Formula & Symmetry & Case & Theory & Remark & Result \\
\hline
CuNaS$_3$Zr & #63 & antisite Cu on the Zr sublattice (CuZr) & r2SCAN with HSE06 band edges & - & number of unpaired electrons in the -2 charge state 1; number of unpaired electrons in the -3 charge state 0.00 \\
AlB$_3$Ba$_3$O$_9$ & #148 & Mg substituting for Al (MgAl), Wyckoff site 3a, x = 0, y = 0, z = 0 & r2SCAN with HSE06 band edges & further charges may be stable & number of unpaired electrons in the 0 charge state 1; number of unpaired electrons in the -1 charge state 0.00 \\
CuSe$_3$ThTl & #63 & Mg substituting for Cu (MgCu) & r2SCAN+rVV10 with HSE06 band edges & further charges may be stable & number of unpaired electrons in the +1 charge state 0.00; number of unpaired electrons in the 0 charge state 1 \\
3C-AlN & - & antisite Al on the N sublattice (AlN) & r2SCAN with HSE06 band edges & further charges may be stable & number of unpaired electrons in the +4 charge state 0.00; number of unpaired electrons in the +3 charge state 1; number of unpaired electrons in the +2 charge state 2; number of unpaired electrons in the +1 charge state 1; number of unpaired electrons in the 0 charge state 0.00; number of unpaired electrons in the -1 charge state 1 \\
Cd$_3$MgS$_4$ & #215 & Cd vacancy (VCd) & r2SCAN+rVV10 with HSE06 band edges & further charges may be stable & number of unpaired electrons in the +4 charge state 0.00; number of unpaired electrons in the +2 charge state 0.00; number of unpaired electrons in the -1 charge state 1; number of unpaired electrons in the -2 charge state 0.00 \\
BiCr$_4$O$_{14}$Rb & #14 & Ba substituting for Rb (BaRb) & r2SCAN with HSE06 band edges & further charges may be stable & number of unpaired electrons in the +1 charge state 0.00; number of unpaired electrons in the 0 charge state 1 \\
ThCl4 & I41/amd & La on Th's site & r2SCAN+rVV10 with HSE06 band edges & further charges may be stable & number of unpaired electrons in the 0 charge state 1; number of unpaired electrons in the -1 charge state 0.00 \\
AgScSe$_2$ & #164 & antisite Sc on the Ag sublattice (ScAg) & r2SCAN with HSE06 band edges & further charges may be stable & number of unpaired electrons in the +2 charge state 0.00; number of unpaired electrons in the +1 charge state 1 \\
chalcopyrite AgInS2 & I-42d & In on Ag's site & r2SCAN with HSE06 band edges & further charges may be stable & number of unpaired electrons in the +2 charge state 0.00; number of unpaired electrons in the +1 charge state 1 \\
Ba(OH)Br & Pnma & H vacancy & r2SCAN with HSE06 band edges & - & number of unpaired electrons in the +1 charge state 2; number of unpaired electrons in the 0 charge state 1; number of unpaired electrons in the -1 charge state 0.00 \\
C-type Lu$_2$O$_7$Si$_2$ & - & Zr substituting for Lu (ZrLu) & r2SCAN with HSE06 band edges & - & number of unpaired electrons in the +1 charge state 0.00; number of unpaired electrons in the 0 charge state 1 \\
Ca2Ta2O7 & C2/m & interstitial Ca & r2SCAN with HSE06 band edges & further charges may be stable & number of unpaired electrons in the +2 charge state 0.00; number of unpaired electrons in the +1 charge state 1; number of unpaired electrons in the 0 charge state 0.00 \\
diamond-cubic Ge & Fd-3m & Zr on Ge's site & r2SCAN with HSE06 band edges & further charges may be stable & number of unpaired electrons in the 0 charge state 0.00; number of unpaired electrons in the -1 charge state 1 \\
Ba1 Ni1 O2 & Cmcm & Ni$_{\mathrm{i}}$ & r2SCAN with HSE06 band edges & - & number of unpaired electrons in the +1 charge state 1; number of unpaired electrons in the 0 charge state 4; number of unpaired electrons in the -3 charge state 5 \\
BaHf(BO3)2 & R-3c & Hf on Ba's site & r2SCAN with HSE06 band edges & - & number of unpaired electrons in the +2 charge state 0.00; number of unpaired electrons in the +1 charge state 1; number of unpaired electrons in the 0 charge state 0.00; number of unpaired electrons in the -1 charge state 1; number of unpaired electrons in the -2 charge state 0.00; number of unpaired electrons in the -3 charge state 1 \\
ZnSb2O4 & P42/mbc & Li on Zn's site & r2SCAN with HSE06 band edges & further charges may be stable & number of unpaired electrons in the 0 charge state 1; number of unpaired electrons in the -1 charge state 0.00 \\
B$_6$Ca$_2$O$_{11}$ & #14 & interstitial Ca ($\mathrm{Ca_{i}}$) & r2SCAN with HSE06 band edges & - & number of unpaired electrons in the +2 charge state 0.00; number of unpaired electrons in the +1 charge state 1; number of unpaired electrons in the 0 charge state 0.00; number of unpaired electrons in the -2 charge state 0.00 \\
AlGaS$_4$Sr & #125 & Ga vacancy (VGa) & r2SCAN with HSE06 band edges & further charges may be stable & number of unpaired electrons in the +3 charge state 0.00; number of unpaired electrons in the +1 charge state 0.00; number of unpaired electrons in the -1 charge state 0.00; number of unpaired electrons in the -2 charge state 1; number of unpaired electrons in the -3 charge state 0.00 \\
SiO2 & Cc & F on O's site, site 4a at 0.44 0.44 0.02 & r2SCAN with HSE06 band edges & - & number of unpaired electrons in the +1 charge state 0.00; number of unpaired electrons in the 0 charge state 1; number of unpaired electrons in the -1 charge state 0.00 \\
K$_3$O$_3$SV & #11 & Mn substituting for vanadium ($\mathrm{Mn_{V}}$) & r2SCAN with HSE06 band edges & further charges may be stable & number of unpaired electrons in the +1 charge state 1; number of unpaired electrons in the 0 charge state 2; number of unpaired electrons in the -1 charge state 3 \\
CdSeTe$_4$Zn$_4$ & #44 & In substituting for Cd (InCd) & r2SCAN+rVV10 with HSE06 band edges & - & number of unpaired electrons in the +1 charge state 0.00; number of unpaired electrons in the 0 charge state 1; number of unpaired electrons in the -1 charge state 0.00 \\
orthorhombic MgN$_2$Si & - & antisite Si on the Mg sublattice (SiMg) & r2SCAN with HSE06 band edges & - & number of unpaired electrons in the +2 charge state 0.00; number of unpaired electrons in the 0 charge state 0.00; number of unpaired electrons in the -1 charge state 1; number of unpaired electrons in the -2 charge state 0.00 \\
yttrium gallium garnet (Ga$_5$O$_{12}$Y$_3$) & - & Cl substituting for O (ClO) & r2SCAN with HSE06 band edges & - & number of unpaired electrons in the +1 charge state 0.00; number of unpaired electrons in the 0 charge state 1; number of unpaired electrons in the -1 charge state 0.00 \\
ErNaO$_2$ & #15 & N substituting for O (NO), Wyck. 8f, x/a = 0.23, y/b = 0.31, z/c = 0.71 & r2SCAN with HSE06 band edges & - & number of unpaired electrons in the +2 charge state 1; number of unpaired electrons in the +1 charge state 2; number of unpaired electrons in the 0 charge state 1; number of unpaired electrons in the -1 charge state 0.00 \\
AgK$_5$O$_2$S & #123 & K vacancy (VK), Wyckoff site 1a, x = 0, y = 0, z = 0 & r2SCAN+rVV10 with HSE06 band edges & further charges may be stable & number of unpaired electrons in the 0 charge state 1; number of unpaired electrons in the -1 charge state 0.00 \\
BaCu$_6$Ge$_2$S$_8$ & #57 & Sb substituting for Ge (SbGe), Wyckoff position 4c at (0.01, 0.25, 0) & r2SCAN with HSE06 band edges & - & number of unpaired electrons in the +1 charge state 0.00; number of unpaired electrons in the 0 charge state 1; number of unpaired electrons in the -1 charge state 0.00 \\
SrCa3Hf4O12 & Pm & O vacancy, site 1b at 0.09 0.5 0.49 & r2SCAN with HSE06 band edges & further charges may be stable & number of unpaired electrons in the +2 charge state 0.00; number of unpaired electrons in the +1 charge state 1; number of unpaired electrons in the 0 charge state 0.00 \\
As$_4$Be$_2$GeSn & #82 & Sb substituting for Sn (SbSn) & r2SCAN with HSE06 band edges & - & number of unpaired electrons in the +1 charge state 0.00; number of unpaired electrons in the 0 charge state 1 \\
MgSeO4 & Pnma & S on O's site, site 4c at 0.12 0.25 0.79 & r2SCAN with HSE06 band edges & further charges may be stable & number of unpaired electrons in the +2 charge state 0.00; number of unpaired electrons in the +1 charge state 1; number of unpaired electrons in the 0 charge state 0.00 \\
2H-Te$_2$W & #194 & Sb substituting for Te (SbTe) & r2SCAN+rVV10 with HSE06 band edges & - & number of unpaired electrons in the 0 charge state 1; number of unpaired electrons in the -1 charge state 0.00 \\
LiNbO3-type O$_3$SnZn & - & Zn vacancy (VZn) & r2SCAN with HSE06 band edges & further charges may be stable & number of unpaired electrons in the +3 charge state 1; number of unpaired electrons in the +2 charge state 2; number of unpaired electrons in the -1 charge state 1; number of unpaired electrons in the -2 charge state 0.00 \\
BiI$_3$ & #162 & Zr substituting for Bi (ZrBi) & r2SCAN+rVV10 with HSE06 band edges & - & number of unpaired electrons in the +1 charge state 0.00; number of unpaired electrons in the 0 charge state 1; number of unpaired electrons in the -1 charge state 0.00; number of unpaired electrons in the -3 charge state 2 \\